First-principles data

Compound & Symmetry & Theory & Result \\
\hline
In2GaAlAs4 & P-4m2 & SCAN & unit cell volume 202.8 Å³; number of formula units Z 1 \\
Rb2Y2PtO6 & C2/m & r²SCAN & cell volume (Z = 2) 378.4 Å³ \\
VMnFe$_{2}$ & F-43m & r²SCAN & unit-cell volume 196.8 Å³; number of atoms in the cell 16; volume per atom 12.30 Å³ \\
ScPtGaAl & Cmc2$_{1}$ & r²SCAN & unit cell volume 272.5 Å³; number of formula units Z 4; volume per atom 17.03 Å³ \\